DFT-r2SCAN predicts that barium zirconium nitride (BaZrN₂) in P4/nmm has an electron density-of-states effective mass of 1.02 m₀, a m*e along the lightest axis of 0.23 m₀, an interband spacing to the next-higher band at the electron band edge of 0.38 eV, a hole DOS mass of 1.78 m₀, a smallest principal effective mass of holes of 0.42 m₀ and a mh* along the heaviest direction of 4.64 m₀.

DFT-r2SCAN predicts that Hg₂AgAsBr₂ in P2₁ has an electron density-of-states effective mass of 0.16 m₀, a m*e along the lightest axis of 0.13 m₀, an effective electron mass mn* in the direction of largest mass of 0.19 m₀, an interband spacing to the next-higher band at the electron band edge of 1.54 eV, a hole DOS mass of 3.81 m₀ and a smallest principal effective mass of holes of 1.30 m₀.

DFT-r2SCAN gives copper gallium selenide (CuGa₅Se₈) in P4̄2m an electron density-of-states effective mass of 0.16 m₀, a m*e along the lightest axis of 0.16 m₀, an effective electron mass mn* in the direction of largest mass of 0.19 m₀, an interband spacing to the next-higher band at the electron band edge of 0.67 eV, a hole DOS mass of 4.23 m₀ and a smallest principal effective mass of holes of 0.93 m₀.

r²SCAN+rVV10 predicts that YKSiS₄ in P2₁ has an electron density-of-states effective mass of 2.24 m₀, a m*e along the lightest axis of 0.90 m₀, an effective electron mass mn* in the direction of largest mass of 5.97 m₀, an interband spacing to the next-higher band at the electron band edge of 0.55 eV, a hole DOS mass of 3.92 m₀ and a smallest principal effective mass of holes of 0.65 m₀.

r²SCAN+rVV10 predicts that GaTeBr in P3m1 has an electron density-of-states effective mass of 1.81 m₀, a m*e along the lightest axis of 0.32 m₀, an effective electron mass mn* in the direction of largest mass of 1.16 m₀, an interband spacing to the next-higher band at the electron band edge of 1.60 eV, a hole DOS mass of 1.56 m₀ and a smallest principal effective mass of holes of 0.63 m₀.

DFT-r2SCAN predicts that Ag3HgAsO4 in P1 has an electron density-of-states effective mass of 0.36 m₀, a m*e along the lightest axis of 0.22 m₀, an effective electron mass mn* in the direction of largest mass of 0.52 m₀, an interband spacing to the next-higher band at the electron band edge of 3.57 eV, a hole DOS mass of 1.94 m₀ and a smallest principal effective mass of holes of 0.67 m₀.

r²SCAN+D4 predicts that Ga₃Cu₃Se₄Br₄ in I222 has an electron density-of-states effective mass of 0.22 m₀, a minimum interband spacing to the next-higher band over near-edge electron states of 1.21 eV, a m*e along the lightest axis of 0.21 m₀, an effective electron mass mn* in the direction of largest mass of 0.27 m₀, an interband spacing to the next-higher band at the electron band edge of 1.31 eV and a hole DOS mass of 2.33 m₀.

r²SCAN+rVV10 predicts that hafnium zirconium chloride (HfZr₂Cl₆) in Cm has an electron density-of-states effective mass of 2.57 m₀, a m*e along the lightest axis of 0.77 m₀, an effective electron mass mn* in the direction of largest mass of 0.86 m₀, an interband spacing to the next-higher band at the electron band edge of 0.41 eV, a hole DOS mass of 3.02 m₀ and a smallest principal effective mass of holes of 0.45 m₀.

DFT-r2SCAN predicts that lithium calcium cadmium oxide (Li₆Ca₂CdO₆) in R3̄ has an electron density-of-states effective mass of 0.58 m₀, a m*e along the lightest axis of 0.57 m₀, an effective electron mass mn* in the direction of largest mass of 0.65 m₀, an interband spacing to the next-higher band at the electron band edge of 2.78 eV, a hole DOS mass of 15.12 m₀ and a smallest principal effective mass of holes of 3.76 m₀.

DFT-r2SCAN predicts that barium cadmium sulfide (BaCdS₂) in Pnma has an electron density-of-states effective mass of 0.33 m₀, a m*e along the lightest axis of 0.28 m₀, an effective electron mass mn* in the direction of largest mass of 0.46 m₀, an interband spacing to the next-higher band at the electron band edge of 0.40 eV, a hole DOS mass of 2.73 m₀ and a smallest principal effective mass of holes of 0.41 m₀.

DFT-r2SCAN gives GeTe3I2 in P-3m1 an electron density-of-states effective mass of 0.32 m₀, a m*e along the lightest axis of 0.17 m₀, an effective electron mass mn* in the direction of largest mass of 1.14 m₀, an interband spacing to the next-higher band at the electron band edge of 0.35 eV, a hole DOS mass of 4.03 m₀ and a smallest principal effective mass of holes of 0.57 m₀.

r²SCAN+rVV10 predicts that laurionite-type PbOHI has an electron density-of-states effective mass of 1.32 m₀, a m*e along the lightest axis of 0.36 m₀, an effective electron mass mn* in the direction of largest mass of 2.85 m₀, an interband spacing to the next-higher band at the electron band edge of 0.52 eV, a hole DOS mass of 3.27 m₀ and a smallest principal effective mass of holes of 1.01 m₀.

r²SCAN+rVV10 gives Li3PbI5 in Cm an electron density-of-states effective mass of 2.96 m₀, a m*e along the lightest axis of 0.09 m₀, an effective electron mass mn* in the direction of largest mass of 37.92 m₀, an interband spacing to the next-higher band at the electron band edge of 1.30 eV, a hole DOS mass of 1.09 m₀ and a smallest principal effective mass of holes of 0.29 m₀.

r²SCAN+rVV10 gives In2IBr in P4/mmm an electron density-of-states effective mass of 0.37 m₀, a m*e along the lightest axis of 0.35 m₀, an effective electron mass mn* in the direction of largest mass of 0.40 m₀, an interband spacing to the next-higher band at the electron band edge of 0.10 eV, a hole DOS mass of 0.28 m₀ and a smallest principal effective mass of holes of 0.16 m₀.

DFT-r2SCAN predicts that strontium oxide (SrO₂) in I4/mmm has an electron density-of-states effective mass of 0.704 m₀, a m*e along the lightest axis of 0.456 m₀, an effective electron mass mn* in the direction of largest mass of 1.702 m₀, an interband spacing to the next-higher band at the electron band edge of 0.86 eV, a hole DOS mass of 5.897 m₀ and a smallest principal effective mass of holes of 1.413 m₀.

r²SCAN+rVV10 predicts that nickel manganese sulfide (NiMn₄S₅) in I4/m has an electron density-of-states effective mass of 9.27 m₀, a m*e along the lightest axis of 2.92 m₀, an effective electron mass mn* in the direction of largest mass of 9.47 m₀, an interband spacing to the next-higher band at the electron band edge of 0.15 eV, a hole DOS mass of 0.80 m₀ and a smallest principal effective mass of holes of 0.37 m₀.

DFT-r2SCAN gives CaSc2O4 in Pnma an electron density-of-states effective mass of 1.13 m₀, a m*e along the lightest axis of 0.65 m₀, an effective electron mass mn* in the direction of largest mass of 1.97 m₀, an interband spacing to the next-higher band at the electron band edge of 0.51 eV, a hole DOS mass of 2.78 m₀ and a smallest principal effective mass of holes of 1.45 m₀.

DFT-r2SCAN gives Tl3BO3 in P63/m an electron density-of-states effective mass of 0.39 m₀, a m*e along the lightest axis of 0.35 m₀, an effective electron mass mn* in the direction of largest mass of 0.49 m₀, an interband spacing to the next-higher band at the electron band edge of 0.26 eV, a hole DOS mass of 2.65 m₀ and a smallest principal effective mass of holes of 1.21 m₀.

DFT-r2SCAN predicts that InBO2 in R-3c has an electron density-of-states effective mass of 4.58 m₀, a m*e along the lightest axis of 0.29 m₀, an effective electron mass mn* in the direction of largest mass of 2.27 m₀, an interband spacing to the next-higher band at the electron band edge of 0.18 eV, a hole DOS mass of 2.21 m₀ and a smallest principal effective mass of holes of 0.62 m₀.

r²SCAN+D4 predicts that Zn3Te2I2 in Pmn21 has an electron density-of-states effective mass of 0.22 m₀, a minimum interband spacing to the next-higher band over near-edge electron states of 0.51 eV, a m*e along the lightest axis of 0.17 m₀, an effective electron mass mn* in the direction of largest mass of 0.33 m₀, an interband spacing to the next-higher band at the electron band edge of 0.61 eV and a hole DOS mass of 1.81 m₀.

DFT-r2SCAN predicts that barium manganese zinc phosphide (BaMnZnP₂) in I4̄m2 has an electron density-of-states effective mass of 0.86 m₀, a m*e along the lightest axis of 0.39 m₀, an effective electron mass mn* in the direction of largest mass of 1.56 m₀, an interband spacing to the next-higher band at the electron band edge of 0.22 eV, a hole DOS mass of 0.52 m₀ and a smallest principal effective mass of holes of 0.28 m₀.

r²SCAN+rVV10 gives YSeCl in Pmmn an electron density-of-states effective mass of 2.93 m₀, a m*e along the lightest axis of 1.03 m₀, an effective electron mass mn* in the direction of largest mass of 1.51 m₀, an interband spacing to the next-higher band at the electron band edge of 0.10 eV, a hole DOS mass of 1.49 m₀ and a smallest principal effective mass of holes of 0.39 m₀.

r²SCAN+rVV10 predicts that Mg₂SbI in P3̄m1 has an electron density-of-states effective mass of 1.19 m₀, a m*e along the lightest axis of 0.44 m₀, an effective electron mass mn* in the direction of largest mass of 0.721 m₀, an interband spacing to the next-higher band at the electron band edge of 1.84 eV, a hole DOS mass of 2.362 m₀ and a smallest principal effective mass of holes of 0.569 m₀.

r²SCAN+rVV10 gives GaGeSe in P3̄m1 an electron density-of-states effective mass of 0.10 m₀, a m*e along the lightest axis of 0.09 m₀, an effective electron mass mn* in the direction of largest mass of 0.12 m₀, an interband spacing to the next-higher band at the electron band edge of 0.72 eV, a hole DOS mass of 1.09 m₀ and a smallest principal effective mass of holes of 0.30 m₀.

DFT-r2SCAN predicts that sodium niobium selenide (NaNbSe₂) in P6₃/mmc has an electron density-of-states effective mass of 2.01 m₀, a m*e along the lightest axis of 0.42 m₀, an effective electron mass mn* in the direction of largest mass of 0.76 m₀, an interband spacing to the next-higher band at the electron band edge of 0.80 eV, a hole DOS mass of 0.78 m₀ and a smallest principal effective mass of holes of 0.55 m₀.

DFT-r2SCAN predicts that CsGeAs3O6 in R3 has an electron density-of-states effective mass of 5.96 m₀, a m*e along the lightest axis of 1.74 m₀, an effective electron mass mn* in the direction of largest mass of 1.94 m₀, an interband spacing to the next-higher band at the electron band edge of 0.32 eV, a hole DOS mass of 2.53 m₀ and a smallest principal effective mass of holes of 0.66 m₀.

DFT-r2SCAN predicts that thallium indium bromide (TlIn₃Br₄) in Pmmn has an electron density-of-states effective mass of 0.46 m₀, a m*e along the lightest axis of 0.18 m₀, an effective electron mass mn* in the direction of largest mass of 0.53 m₀, an interband spacing to the next-higher band at the electron band edge of 0.50 eV, a hole DOS mass of 0.84 m₀ and a smallest principal effective mass of holes of 0.17 m₀.

r²SCAN+rVV10 predicts that alpha-V2O5 in Pmmn has an electron density-of-states effective mass of 3.10 m₀, a m*e along the lightest axis of 1.74 m₀, an effective electron mass mn* in the direction of largest mass of 5.74 m₀, an interband spacing to the next-higher band at the electron band edge of 0.16 eV, a hole DOS mass of 5.46 m₀ and a smallest principal effective mass of holes of 1.15 m₀.

r²SCAN+U predicts that ilmenite-type MnNiO₃ has an electron density-of-states effective mass of 11.57 m₀, a minimum interband spacing to the next-higher band over near-edge electron states of 0.06 eV, a m*e along the lightest axis of 3.92 m₀, an effective electron mass mn* in the direction of largest mass of 4.49 m₀, an interband spacing to the next-higher band at the electron band edge of 0.38 eV and a hole DOS mass of 7.14 m₀.

DFT-r2SCAN gives lead thorium vanadium oxide (PbThV₂O₈) in I4̄ an electron density-of-states effective mass of 3.09 m₀, a m*e along the lightest axis of 2.76 m₀, an effective electron mass mn* in the direction of largest mass of 4.19 m₀, an interband spacing to the next-higher band at the electron band edge of 0.44 eV, a hole DOS mass of 4.37 m₀ and a smallest principal effective mass of holes of 1.25 m₀.

DFT-r2SCAN predicts that CuI in P4/nmm has an electron density-of-states effective mass of 0.24 m₀, a m*e along the lightest axis of 0.24 m₀, an effective electron mass mn* in the direction of largest mass of 0.25 m₀, an interband spacing to the next-higher band at the electron band edge of 1.49 eV, a hole DOS mass of 1.89 m₀ and a smallest principal effective mass of holes of 0.66 m₀. In the lab, CuI (F-43m) shows an electron mass of 0.33 m_e (from emission band temperature shift, exciton-electron collision emission) and a hole mass of 1.4 m_e (from emission band temperature shift, exciton-electron collision emission).

r²SCAN+D4 gives CdCl2-type CdBr₂ in R3̄m an electron density-of-states effective mass of 0.30 m₀, a minimum interband spacing to the next-higher band over near-edge electron states of 2.44 eV, a m*e along the lightest axis of 0.30 m₀, an effective electron mass mn* in the direction of largest mass of 0.33 m₀, an interband spacing to the next-higher band at the electron band edge of 2.53 eV and a hole DOS mass of 9.74 m₀.